With r2SCAN+U+rVV10, we obtain for a (10-10) slab of Cr2Cs3Br9 (P6_3/mmc) (terminated by half a plane of Cs, with Br beneath) a μ_loc (topmost Cr atoms) of 2.86 μB.
Calculations on a Te_i center in chalcopyrite InAgTe2 (Δμ at the growth limit of lowest defect ΔHf) with r2SCAN+rVV10 with HSE06 band edges yield a formation energy in the +2 charge state with the Fermi level at the valence band maximum of 1.56 eV, a formation energy in the +1 charge state with the Fermi level at the valence band maximum of 1.42 eV, a formation energy in the 0 charge state with the Fermi level at the valence band maximum of 1.62 eV, a formation energy in the -1 charge state with the Fermi level at the valence band maximum of 3.06 eV and a formation energy in the -2 charge state with the Fermi level at the valence band maximum of 4.27 eV.
Calculations on PuCaO4 (R-3m) with r2SCAN+U yield a net magnetic moment μ of 0.00 μB/atom.
With r2SCAN+rVV10 and r2SCAN, we obtain for SrAgSbTe3 (P21/m) an electron Fröhlich parameter αe of 0.888, a polaronic binding energy of a conduction electron of 15 meV, a polaron-renormalized electron effective mass of 0.31 m_0 and a mean energy of the longitudinal polar phonons of 17 meV.